{"compound": "K2Na4BiAs", "space_group": "Pmm2, No. 25", "method": "Hartree-Fock", "unit cell volume (Z = 1) [Å³]": 290.1}
{"compound": "BaSnCl4", "space_group": "R-3m, No. 166", "method": "rev-vdW-DF2", "unit cell volume (hexagonal axes) [Å³]": 537.9, "number of formula units Z": 3}
{"compound": "BaCaZn17", "space_group": "R3m", "method": "r²SCAN", "unit cell volume (hexagonal axes) [Å³]": 949.0, "number of atoms in the cell": 57, "volume per atom [Å³]": 16.65}
{"compound": "La3Rh2AgIn3", "space_group": "P-62m, No. 189", "method": "r2SCAN+rVV10", "unit cell volume [Å³]": 212.2, "number of formula units Z": 1}
{"compound": "GaP3N6", "space_group": "P2_1/c, No. 14", "method": "r2SCAN+rVV10", "unit cell volume (40 atoms) [Å³]": 424.0}
{"compound": "Ba2Sr2Zn", "space_group": "P4/mmm, No. 123", "method": "GGA-PBEsol", "unit cell volume (5 atoms) [Å³]": 249.4, "volume per atom [Å³]": 49.89}
{"compound": "Ge4SSe3", "space_group": "Pm, No. 6", "method": "rev-vdW-DF2", "unit cell volume [Å³]": 183.6, "number of formula units Z": 1}
{"compound": "MoIrCu2Al2", "space_group": "Fmm2", "method": "optB88-vdW", "unit cell volume (24 atoms) [Å³]": 344.4}
{"compound": "Ti2CrN3", "space_group": "Immm, No. 71", "method": "GGA-PBEsol", "unit cell volume (Z = 2) [Å³]": 108.0}
{"compound": "Cd2SnSiAs4", "space_group": "I-4", "method": "HSE06", "unit cell volume [Å³]": 417.2, "number of atoms in the cell": 16}
{"compound": "Na2UO4", "space_group": "I4/mmm, No. 139", "method": "r²SCAN", "unit cell volume [Å³]": 219.0, "number of formula units Z": 2}
{"compound": "ZnCdCu4O6", "space_group": "Cm, No. 8", "method": "GGA-PBE", "unit cell volume [Å³]": 307.7, "number of atoms in the cell": 24}
{"compound": "BaMg30CoO32", "space_group": "P4/mmm, No. 123", "method": "r2SCAN+U", "unit cell volume [Å³]": 624.6, "number of atoms in the cell": 64}
{"compound": "BaVO3Cl", "space_group": "Pnma", "method": "r2SCAN+rVV10", "unit cell volume (24 atoms) [Å³]": 400.6}
{"compound": "CdIrNiPb", "space_group": "F-43m, No. 216", "method": "LAK", "unit cell volume [Å³]": 290.6, "number of formula units Z": 4, "volume per atom [Å³]": 18.16}
{"compound": "KScO2", "space_group": "P6_3/mmc, No. 194", "method": "LDA", "unit cell volume (8 atoms) [Å³]": 102.8}
{"compound": "LiNH2", "space_group": "P21212", "method": "vdW-DF3-opt2", "unit cell volume [Å³]": 60.48, "number of atoms in the cell": 8}
{"compound": "Bi2Fe4O9", "space_group": "Pbam", "method": "GGA-PBE", "unit cell volume [Å³]": 419.1, "number of formula units Z": 2}
{"compound": "Pb2TiSnO6", "space_group": "Pmm2, No. 25", "method": "HSE06", "unit cell volume [Å³]": 132.3, "number of atoms in the cell": 10}
{"compound": "IrRh2Al3", "space_group": "P4/mmm, No. 123", "method": "PET-OMAD-S (machine-learned potential)", "unit cell volume [Å³]": 79.10, "number of formula units Z": 1}
{"compound": "Nb2Pd", "space_group": "I4/mcm, No. 140", "method": "r²SCAN", "unit cell volume [Å³]": 209.2, "number of atoms in the cell": 12, "volume per atom [Å³]": 17.43}
{"compound": "gray tin (Sn)", "method": "GGA-PBEsol", "unit cell volume (8 atoms) [Å³]": 279.8}
{"compound": "SrRuS3", "space_group": "Pnma, No. 62", "method": "GGA-PBEsol", "unit cell volume (Z = 4) [Å³]": 382.0}
{"compound": "Ba4OF6", "space_group": "P4_2/nmc, No. 137", "method": "r²SCAN", "unit cell volume (22 atoms) [Å³]": 473.7, "volume per atom [Å³]": 21.53}
{"compound": "In4Te2S", "space_group": "Pnnm, No. 58", "method": "r2SCAN+rVV10", "unit cell volume [Å³]": 845.0, "number of formula units Z": 4}
{"compound": "scheelite-type SrMoO4", "space_group": "I4_1/a, No. 88", "method": "LDA", "unit cell volume (24 atoms) [Å³]": 329.0}
{"compound": "AsSeO", "space_group": "I4/mmm, No. 139", "method": "GGA-PBEsol", "unit cell volume (12 atoms) [Å³]": 194.3}
{"compound": "Ta3AsSe2", "space_group": "P-62m, No. 189", "method": "GGA-PBEsol", "unit cell volume [Å³]": 102.5, "number of formula units Z": 1, "volume per atom [Å³]": 17.09}
{"compound": "InGaAlBP4", "space_group": "I-4, No. 82", "method": "GFN1-xTB (tight binding)", "unit cell volume [Å³]": 320.3, "number of atoms in the cell": 16, "volume per atom [Å³]": 20.02}
{"compound": "Zr2GeSiO8", "space_group": "P-4m2, No. 115", "method": "GGA-PBEsol", "unit cell volume [Å³]": 293.8, "number of formula units Z": 1, "volume per atom [Å³]": 24.48}
{"compound": "HfGe3O8", "space_group": "P2/m, No. 10", "method": "SevenNet-l3i5 (machine-learned potential)", "unit cell volume [Å³]": 125.6, "number of formula units Z": 1}
{"compound": "tetragonal CsAuI3 perovskite", "method": "r2SCAN+rVV10", "unit cell volume [Å³]": 809.6, "number of atoms in the cell": 20}